First-principles data

- C₁₇H₁₁Cl₂N₃O (P1̄): r2SCAN+rVV10 number of electrons in occupied 2p states per C atom 2.7, DOS-weighted average of E − E_VBM over occupied C 2p states -4.84 eV, number of electrons in occupied 1s states per H atom 0.7, DOS-weighted average of E − E_VBM over occupied H 1s states -5.92 eV, number of electrons in occupied 2p states per O atom 4.6, DOS-weighted average of E − E_VBM over occupied O 2p states -3.08 eV
- Sr3Al2O6 (P21212), (100) surface: r2SCAN surface ionisation energy 3.86 eV